Simulation summary

With MS2, we obtain for cubic SrF2 (Fm-3m) a unit cell volume (Z = 4) of 194.2 Å³ and a volume per atom of 16.18 Å³.
Calculations on In3GaP4 (I-43m) with PET-OMat-S (machine-learned potential) yield a unit cell volume of 327.1 Å³ and a number of atoms in the cell of 16.
With r2SCAN+rVV10, we obtain for TaNbS4 (Pmma) a unit cell volume (12 atoms) of 235.0 Å³ and a volume per atom of 19.58 Å³.
Calculations on As2S3 (Cm) with r2SCAN+rVV10 yield a unit cell volume of 258.1 Å³ and a number of atoms in the cell of 10.
Calculations on Eu2ZnGe2OS6 (P-421m) with BLYP yield a unit cell volume (Z = 2) of 584.9 Å³.
With DFT-PBEsol, we obtain for fcc Cu a unit cell volume (4 atoms) of 45.03 Å³.
Calculations on MgZnSe2 (P3m1) with PET-OMat-S (machine-learned potential) yield a unit cell volume of 101.2 Å³, a number of formula units Z of 1 and a volume per atom of 25.31 Å³.
Calculations on β-Ge3N4 (P63/m) with DFT-PBE yield a unit cell volume (Z = 2) of 178.2 Å³ and a volume per atom of 12.73 Å³.
Calculations on Mg3La3AuIn2 (P-62m) with DFT-PBEsol yield a unit cell volume of 238.9 Å³ and a number of formula units Z of 1.
With DFT-PBEsol, we obtain for Cu4AlGaS6 (Cm) a unit cell volume of 426.4 Å³, a number of formula units Z of 2 and a volume per atom of 17.77 Å³.
Calculations on PdPtGe (P4/nmm) with DFT-HSE06 yield a unit cell volume of 94.61 Å³ and a number of atoms in the cell of 6.
Calculations on PtAu (P4/nmm) with DFT-PBEsol yield a unit cell volume (Z = 2) of 63.92 Å³.